{"formula": "Ba2InSbSe5", "sg": "Cmc2_1", "xc": "r²SCAN+rVV10", "Ba 5p orbital occupancy per atom": 6.0, "occupied Ba 5p band centre relative to the VBM [eV]": -12.71, "In 5s orbital occupancy per atom": 1.0, "occupied In 5s band centre relative to the VBM [eV]": -6.19, "In 5p orbital occupancy per atom": 1.6, "Sb 5s orbital occupancy per atom": 1.9}
{"formula": "Sc2S3", "sg": "Fddd", "case": "holes", "xc": "r²SCAN+SOC", "Seebeck coefficient at 900 K and a carrier concentration of 1e+18 cm⁻³ [uV/K]": 680, "Seebeck coefficient at 900 K and a carrier concentration of 1e+19 cm⁻³ [uV/K]": 486, "Seebeck coefficient at 900 K and a carrier concentration of 1e+20 cm⁻³ [uV/K]": 292, "Seebeck coefficient at 900 K and a carrier concentration of 1e+21 cm⁻³ [uV/K]": 121}
{"formula": "Y3Ru2Si4", "sg": "C2/m", "xc": "r²SCAN", "average interband dielectric loss factor ε″ over the 800–2500 nm band": 31}
{"formula": "Sr3FeTiO7", "sg": "I4mm", "xc": "r²SCAN+U", "iron site moment [Bohr magnetons]": 3.49}
{"formula": "MoRu3Ni2", "sg": "Amm2", "case": "under uniaxial strain of +2% in the [100] direction", "xc": "HSE", "remark": "doubtful: the k-mesh, or the interpolation on it, may be too coarse", "near-Fermi-level density of states (DOS, window half-width ≈ 0.2 eV) [states/eV per atom]": 0.711}
{"formula": "TaVNiPt", "sg": "Pmmm", "xc": "r²SCAN", "average net Bader charge per Ta atom [e]": 1.05, "average net Bader charge per V atom [e]": 0.90, "average net Bader charge per Ni atom [e]": -0.42, "average net Bader charge per Pt atom [e]": -1.53}
{"formula": "FeAlCrO4", "sg": "C2/c", "xc": "r²SCAN+U", "B/G": 2.46, "longitudinal acoustic velocity [km/s]": 8.08, "sound velocity v_T (shear mode) [km/s]": 4.15, "average elastic wave velocity v_m [km/s]": 4.65, "Debye temperature (Θ_D) [K]": 640, "theoretical minimum κ_L [W/m-K]": 2.0}
{"formula": "La2CuN2F2", "sg": "I4/mmm", "xc": "r²SCAN", "interband ε_2 at 0.5 eV": 0.00, "interband ε_2 at 0.75 eV": 0.00, "interband ε_2 at 1 eV": 0.82, "interband ε_2 at 1.25 eV": 2.5, "interband ε_2 at 1.5 eV": 2.0, "interband ε_2 at 2 eV": 1.3}
{"formula": "DyMgAg", "sg": "P-62m", "xc": "r²SCAN", "average volume per atom [Å3/atom]": 23.2}
{"formula": "Rb2BO2(OH)", "sg": "Pnma", "xc": "r²SCAN", "hole effective mass along the a axis [m_e]": 2.1}
{"formula": "Ba7Fe(BO3)6", "sg": "R-3", "xc": "r²SCAN+U", "rms vibrational amplitude of oxygen in the c direction at 298 K [Å]": 0.105, "root-mean-square displacement of oxygen perpendicular to the c axis at 298 K [Å]": 0.113}
{"formula": "Sc2AlMoO6", "sg": "R3", "xc": "r²SCAN+U shifted to the HSE06 gap", "long-wavelength limit of the optical refractive index n_∞": 2.13, "high-frequency dielectric constant ε_∞": 4.55, "n at 589 nm": 2.20, "birefringence in the long-wavelength limit": 0.061, "double refraction for 589 nm light": 0.070, "Abbe number (ν_d)": 22}
{"formula": "Zr6CO", "sg": "P-31c", "case": "(0001) face, terminated by half a layer of O, with 3 Zr beneath", "xc": "r²SCAN", "direction-averaged surface stress (tensile positive) [N/m]": 1.2}
{"formula": "Ba2Mg6ZnGa", "sg": "R-3m", "xc": "r²SCAN", "average volume per atom [Å3/atom]": 28.7}
{"formula": "tetragonal Mo5Si3", "sg": "I4/mcm", "case": "evaluated at temperature T = 300 K", "xc": "r²SCAN", "median mean free path Λ of thermal energy carriers [nm]": 72, "thermal-conductivity-weighted median phonon group velocity [km/s]": 3.6, "median relaxation time of heat-carrying phonons [ps]": 18}
{"formula": "Sc4SbN3", "sg": "P6_3/mmc", "xc": "r²SCAN", "V_zz(Sb) [×10²¹ V/m²]": -26.9, "EFG asymmetry parameter η at the Sb site": 0.00, "Sb quadrupolar coupling constant C_Q (absolute value) [MHz]": 354, "highest Sb NQR frequency [MHz]": 106}
{"formula": "SrN2", "sg": "I4/mmm", "xc": "r²SCAN", "N 2p orbital occupancy per atom": 3.8, "centroid of the occupied N 2p PDOS (E_F = 0) [eV]": -5.66}
{"formula": "Bi12TiO20", "sg": "I23", "case": "Mn on Ti's site, in the growth that favours it most", "xc": "r²SCAN with HSE06 band edges", "charge-state +3 formation energy (E_F at the VB maximum) [eV]": -3.23, "charge-state +2 formation energy (E_F at the VB maximum) [eV]": -2.77, "charge-state +1 formation energy (E_F at the VB maximum) [eV]": -1.96, "charge-state -1 formation energy (E_F at the VB maximum) [eV]": 2.77, "charge-state -2 formation energy (E_F at the VB maximum) [eV]": 4.88}
{"formula": "Sc2CuIn", "sg": "P4/mmm", "case": "at 1 GPa", "xc": "HSE03", "lowest zone-center optical phonon frequency (negative if imaginary) [1/cm]": 110.1}
{"formula": "Mg4PdHg2", "sg": "R-3m", "xc": "MACE-MPA-0 (machine-learned potential)", "remark": "without LO-TO splitting", "highest phonon wavenumber at q = 0 (without LO–TO splitting) [1/cm]": 217}
{"formula": "film of tetragonal Cu2ZnGeTe4(100) on tetragonal AgAlSe2(101)", "xc": "r²SCAN+rVV10", "shortest distance across the interface [Å]": 2.36}
{"formula": "Ba2PtAuZn", "sg": "P2_1/m", "xc": "r²SCAN", "plasma energy [eV]": 2.57, "RMS Fermi velocity [×10⁵ m/s]": 3.32, "product of electrical resistivity ρ and carrier mean free path λ [×10⁻¹⁶ Ω m²]": 27.6, "min. plasma freq. [eV]": 1.87, "Drude plasma energy (maximum over directions) [eV]": 3.10, "ρ × λ (best axis) [×10⁻¹⁶ Ω m²]": 20.2}
{"formula": "Sr2GeS4", "sg": "P2_1/m", "case": "conduction electrons", "xc": "HSE06+SOC", "Seebeck coefficient at 900 K and a carrier concentration of 1e+18 cm⁻³ [uV/K]": -682, "Seebeck coefficient at 900 K and a carrier concentration of 1e+19 cm⁻³ [uV/K]": -485, "Seebeck coefficient at 900 K and a carrier concentration of 1e+20 cm⁻³ [uV/K]": -291, "Seebeck coefficient at 900 K and a carrier concentration of 1e+21 cm⁻³ [uV/K]": -124}
{"formula": "SrFeO2Br", "sg": "C2/m", "xc": "r²SCAN+U", "Fe 3d orbital occupancy per atom": 5.7, "occupied Fe 3d band centre relative to the VBM [eV]": -5.46, "O 2p orbital occupancy per atom": 5.2, "occupied O 2p band centre relative to the VBM [eV]": -2.36, "Br 4p orbital occupancy per atom": 5.7, "occupied Br 4p band centre relative to the VBM [eV]": -1.90}
{"formula": "Sr2NiRuGa6", "sg": "C2/m", "xc": "r²SCAN", "second-order elastic constant C44 [GPa]": 72.6, "second-order elastic constant C55 [GPa]": 52.8, "second-order elastic constant C66 [GPa]": 50.6, "second-order elastic constant C15 [GPa]": 27.2, "second-order elastic constant C25 [GPa]": -28.3, "second-order elastic constant C35 [GPa]": 10.8}
{"formula": "Tl2AgIrCl6", "sg": "Fm-3m", "xc": "r²SCAN+rVV10", "highest Cl NQR frequency [MHz]": 20.5}
{"formula": "glassy Ge23P7Sb31Se39", "xc": "r²SCAN+rVV10", "remark": "a learned potential made the glass", "constant-volume specific heat (harmonic approximation, 100 K) [kJ/(kg K)]": 0.205, "constant-volume specific heat (harmonic approximation, 150 K) [kJ/(kg K)]": 0.240, "constant-volume specific heat (harmonic approximation, 200 K) [kJ/(kg K)]": 0.257, "constant-volume specific heat (harmonic approximation, 250 K) [kJ/(kg K)]": 0.266, "constant-volume specific heat (harmonic approximation, 300 K) [kJ/(kg K)]": 0.272, "constant-volume specific heat (harmonic approximation, 400 K) [kJ/(kg K)]": 0.277}
{"formula": "Rb2MgZnCl6", "sg": "R-3m", "xc": "r²SCAN+rVV10", "valence-band hole effective mass within the ab plane [m_e]": 2.2, "c-axis hole mass m_h,c [m_e]": 4.8}
{"formula": "BaSi6ON8", "sg": "Imm2", "case": "F replacing O (F(O))", "xc": "HSE", "remark": "further charges may be stable", "(1+/1-) level relative to the valence band maximum [eV]": 3.46, "(1+/1-) level's depth below the conduction band minimum [eV]": 2.17}
{"formula": "K2CaYbBi2", "sg": "P-4m2", "xc": "r²SCAN+rVV10", "average volume per atom [Å3/atom]": 39.6}
{"formula": "Hf3TaC2As2", "sg": "P3m1", "xc": "r²SCAN", "real part of the dielectric constant at a wavelength of 633 nm": 2.8, "imaginary part of the dielectric function at 633 nm": 18}
{"formula": "Pb7TeO13", "sg": "R3m", "xc": "r²SCAN shifted to the HSE06 gap", "long-wavelength limit of the optical refractive index n_∞": 2.31, "high-frequency dielectric constant ε_∞": 5.34, "n at 589 nm": 2.45, "birefringence in the long-wavelength limit": 0.020, "double refraction for 589 nm light": 0.029, "direct absorption onset at α = 1 μm⁻¹ [eV]": 2.67}